Task: estimate the LDA result for ordered Ga0.5Sc0.5YN2 (Cm, No. 8).
Answer: unit-cell volume (16 atoms) 196.2 Å³

Q: What does r2SCAN give for LuGe (Cmcm, No. 63)?
A: The unit cell volume (8 atoms) is 167.6 Å³ and the volume per atom is 20.95 Å³.

Task: estimate the r2SCAN+rVV10 result for CdBrCl (Pnma, No. 62).
Answer: unit cell volume 316.4 Å³ and number of formula units Z 4

Task: estimate the PET-OMat-S (machine-learned potential) result for AuPbSb (F-43m, No. 216).
Answer: conventional cell volume 336.5 Å³ and number of formula units Z 4

Task: estimate the r2SCAN+rVV10 result for Ba3BeO4 (R-3c, No. 167).
Answer: cell volume (hexagonal axes, 48 atoms) 830.9 Å³ and volume per atom 17.31 Å³

Q: What does PET-OMat-S (machine-learned potential) give for Hf4CuGa (P4/mcc, No. 124)?
A: The unit cell volume is 231.0 Å³ and the number of atoms in the cell is 12.

Q: What does r2SCAN+rVV10 give for CsLi3Mn4Sb4 (I4mm)?
A: The unit cell volume is 585.6 Å³ and the number of formula units Z is 2.

Task: estimate the r2SCAN result for YAgBi2 (P4/nmm, No. 129).
Answer: conventional cell volume (Z = 2) 211.7 Å³ and volume per atom 26.46 Å³

Task: estimate the PET-OMat-S (machine-learned potential) result for Cu2HgSiSe4 (I-42m, No. 121).
Answer: cell volume V (Z = 2) 371.4 Å³ and volume per atom 23.21 Å³

Task: estimate the LDA result for ScZrZn2 (Fm-3m, No. 225).
Answer: cell volume (16 atoms) 272.3 Å³ and volume per atom 17.02 Å³

Task: estimate the PET-OMAD-S (machine-learned potential) result for GaBN2 (R3m, No. 160).
Answer: unit cell volume (hexagonal axes, 12 atoms) 102.8 Å³

Q: What does r2SCAN give for LuPtGe (Pnma)?
A: The unit cell volume (Z = 4) is 222.0 Å³.